Computed values

Calculations on N on O's site in CaAl2SiO6 [Cc] (site 4a at 0.4 0.09 0.63, in the growth that favours it most) with r2SCAN with HSE06 band edges (remark: further charges may be stable) yield a formation energy with Fermi level in mid gap of 1.24 eV. With r2SCAN with HSE06 band edges, we obtain for substitutional N on the O site in LaNb7O12 [P21/c] (Wyckoff position 2c at (0, 0, 0.5), growth conditions giving the defect its lowest formation energy) (remark: further charges may be stable) a formation energy with Fermi level in mid gap of 0.79 eV.